Calculated properties

HSEsol run on Cs4Sc3InP8S28 (C2) finished: total spin moment = 0.00 μB/formula unit
LDA run on SbO(PO4) (C2/c) finished: total spin moment = 0.00 μB/formula unit
r2SCAN run on CaTm5MgS8 (Immm) (remark: 4f moments left out) finished: total spin moment = 0.00 μB/formula unit
PBEsol run on CrO2 (P42nm) (remark: not the ground state) finished: total spin moment = 0.00 μB/formula unit
r2SCAN+U run on Al2VO4(PO4) (I-4) finished: total spin moment = 0.00 μB/formula unit
r2SCAN run on BaBeSiO4 (R3) finished: total spin moment = 0.00 μB/formula unit
r2SCAN+rVV10 run on ZnAu3O4 (R-3m) finished: total spin moment = 0.00 μB/formula unit
r2SCAN run on γ-Nb4N3 (I4/mmm) finished: total spin moment = 0.00 μB/formula unit
r2SCAN+rVV10 run on HgP2 (P63/mmc) finished: total spin moment = 0.00 μB/formula unit
r2SCAN+U run on Ce4CI2Br3 (C2/m) finished: total spin moment = 0.00 μB/formula unit
r2SCAN run on zircon TbVO4 (remark: 4f moments left out) finished: total spin moment = 0.00 μB/formula unit
rVV10 run on IrCo (I41/amd) finished: total spin moment = 0.7 μB/formula unit
r2SCAN run on Sc3HfCu2 (P4/mmm) finished: total spin moment = 0.00 μB/formula unit
r2SCAN+U+rVV10 run on cubic CsMnCl3 finished: total spin moment = 0.00 μB/formula unit
r2SCAN run on FeNiB (Ima2) finished: total spin moment = 2.69 μB/formula unit
r2SCAN run on GaSiO3 (P1) finished: total spin moment = 0.00 μB/formula unit
HSE06 run on BeSiN2 (Pca21) finished: total spin moment = 0.00 μB/formula unit
PBE+U run on RbZnCrF6 (Imma) (remark: another spin order may be lower) finished: total spin moment = 3.00 μB/formula unit
HSEsol run on L10 NiPt finished: total spin moment = 1.48 μB/formula unit
r2SCAN run on Ru2FeSi (Fm-3m) finished: total spin moment = 4.08 μB/formula unit
r2SCAN run on Ti2Nb12Cu (I4/mmm) finished: total spin moment = 0.00 μB/formula unit
PBE run on La4BiO4I (Cmmm) finished: total spin moment = 0.00 μB/formula unit
PBEsol run on KScRu2O6 (Imm2) finished: total spin moment = 0.00 μB/formula unit
r2SCAN run on Ba4Mo13O14N7 (P4/mmm) finished: total spin moment = 0.26 μB/formula unit